Simulation summary

Zr₂O(AsO₄)₂ [Cmce], at 300 K by r2SCAN meta-GGA → lattice thermal conductivity (a) 3.8 W/(m K), lattice thermal conductivity (b) 3.4 W/(m K), lattice thermal conductivity (c) 3.0 W/(m K)